First-principles data

PBEsol+DMFT gives RuNiCu5Al in Pmm2 (under 4 GPa pressure) an electronic specific-heat coefficient γ of 20.256 mJ/(mol K²).

PBEsol+DMFT predicts that Re2CoGa in F-43m has an electronic specific-heat coefficient γ of 34.836 mJ/(mol K²).